Simulation summary

Q: What does HSE give for Fr₂AsOF₅ in I4mm?
A: The calculated band gap is 5.18 eV.

Task: estimate the rev-vdW-DF2 result for ZnSiN₂ in R3m.
Answer: volume 10.6 Å^3/atom

Task: estimate the r²SCAN+U result for Sr₈CoMn₇Se₈O₄₈ in P312.
Answer: calculated electronic band gap E_g with SOC included 1.85 eV

Task: estimate the Meep, on r²SCAN result for ordered Hf₀.₅Zr₀.₅N in R3̄m.
Answer: wire-grid PER at 365 nm 0.2 dB and wire-grid polarizer transmittance at 365 nm 34 %

Q: What does mTASK give for In4GaB2P7 in Imm2?
A: The calculated lowest direct bandgap is 0.983 eV.

Task: estimate the HSE result for N on O's site in Hf3ZrO8 in P-1 (site 2i at 0.05 0.48 0.62) (remark: further charges may be stable).
Answer: ε(+3/+1) − E_v 1.37 eV, E_c − ε(+3/+1) 4.14 eV, ε(+1/-1) − E_v 1.52 eV and E_c − ε(+1/-1) 3.99 eV

Task: estimate the r²SCAN+rVV10 with HSE06 band edges result for a native Cl interstitial in double perovskite Cs₂NaErCl₆ (in the growth that favours it most).
Answer: formation energy E_f of the defect with charge +1 for a Fermi level at the top of the valence band 0.73 eV, formation energy E_f of the defect with charge 0 for a Fermi level at the top of the valence band 2.18 eV and formation energy E_f of the defect with charge -1 for a Fermi level at the top of the valence band 4.25 eV

When W2C (hexagonal) is measured, the linear thermal expansion coefficient is 5.8 10⁻⁶/K.
Task: estimate the r²SCAN result for W₂C in P3̄1m.
Answer: mean coefficient of linear thermal expansion at 100 K 3.6 ×10⁻⁶ K⁻¹, mean coefficient of linear thermal expansion at 200 K 4.8 ×10⁻⁶ K⁻¹, mean coefficient of linear thermal expansion at 300 K 5.5 ×10⁻⁶ K⁻¹, mean coefficient of linear thermal expansion at 400 K 5.9 ×10⁻⁶ K⁻¹, mean coefficient of linear thermal expansion at 500 K 6.1 ×10⁻⁶ K⁻¹ and mean coefficient of linear thermal expansion at 700 K 6.4 ×10⁻⁶ K⁻¹

Q: What does r²SCAN+rVV10 give for Cs₂HgSe₂ in Pbam?
A: The E_above_hull is 0.0 meV per atom, the crystal binding energy relative to isolated atoms is 2.59 eV atom⁻¹, the ρ is 5.19 g/cc and the E_form (SOC) is -1.056 eV atom⁻¹.

Task: estimate the r²SCAN result for V4Cr2Zn3C3 in C2/c.
Answer: maximum local spin magnetic moment μ_spin within a sphere 1.94 μB and stabilization energy of the best altermagnetic state over the best competing magnetic state -126 meV per magnetic atom

Task: estimate the r²SCAN+rVV10 result for Mn(C₃H₆O)₂(SCN)₂ in P1̄.
Answer: C45 1.3 GPa, C46 -0.2 GPa and C56 0.5 GPa

Q: What does r²SCAN+rVV10 shifted to the HSE06 gap give for Ag(NO₃)₂ in P2₁/c?
A: The calculated offset of the absorption onset above the band gap is 0.51 eV, the direct absorption edge (α = 10 μm⁻¹) is 2.56 eV, the absorption coefficient at 589 nm from direct transitions is 0.00 per μm and the ideal solar cell efficiency for a 0.5 μm thick absorber with direct absorption only is 12.5 %.

Q: What does r²SCAN give for the Al 2p core level of HfAl₄C₄ in P3̄m1 (reference: aluminium, in space group 225)?
A: The electron binding energy with the Fermi level taken as zero is 72.11 eV, the XPS binding energy shift is -0.59 eV, the initial-state core-level shift is -1.55 eV and the screening correction to the initial-state core-level shift is 0.96 eV.

Task: estimate the LDA result for tetragonal TlInSe₂ in I4/mcm.
Answer: incompressibility 35 GPa

Q: What does r²SCAN give for Sc₆SiS₅ in C2/m?
A: The incompressibility is 98 GPa.

Q: What does r²SCAN+rVV10 give for Cs₂SrYbSb₂ in P4̄m2?
A: The average atomic basin volume of cesium from Bader analysis is 45.1 Å³, the average atomic basin volume of strontium from Bader analysis is 22.1 Å³, the average atomic basin volume of ytterbium from Bader analysis is 23.1 Å³ and the average atomic basin volume of antimony from Bader analysis is 64.3 Å³.

Q: What does r²SCAN+U give for Ba₂LuFeO₆ in Fm3̄m?
A: The E_above_hull is 6 meV per atom and the ρ is 7.42 g/cc.

Task: estimate the GGA-PBEsol result for Ge3Si7 in R3m.
Answer: frequency of the lowest Γ-point optical mode (negative values denote imaginary frequencies) 60.68 cm^-1

Task: estimate the r²SCAN+rVV10 result for a film of cubic Cr(100) on orthorhombic ScSi(001), coincidence cell 3.
Answer: ideal work of separation (W_sep) 2.71 J/m2, shortest nearest-neighbour distance across the interface 2.46 Å and work function of Cr minus that of ScSi 0.0993 eV

Q: What does r²SCAN give for MgGaPO in Pca21?
A: The formation energy is -1.47 eV atom⁻¹.

Q: What does r²SCAN with HSE06 band edges give for Cl on O's site in Ca5ZnO6 in C2/m (site 8j at 0.24 0.34 0.75, in the growth that favours it most) (remark: further charges may be stable)?
A: The formation energy E_f of the defect with charge -1 for a Fermi level at the top of the valence band is 8.59 eV.

Task: estimate the HSE result for the SrCu₂SiS₄(100) surface in I4̄2m (15.3 Å film).
Answer: average nearest-neighbor distance 2.284 Å, distance between the top and bottom atomic planes of the slab 15.07 Å and shortest interatomic contact 2.117 Å

Task: estimate the r²SCAN with HSE06 band edges result for an Er-for-Mg substitution in Mg₂C in Fm3̄m (remark: 4f levels left out).
Answer: ε(+1/0) − E_v 1.38 eV and E_c − ε(+1/0) 0.02 eV

Q: What does r²SCAN+rVV10 give for KLiPa₂Se₅ in I4/mcm?
A: The shortest Li–Se bond length is 2.45 Å, the shortest Pa–Se bond length is 2.84 Å and the shortest K–Se bond length is 3.51 Å.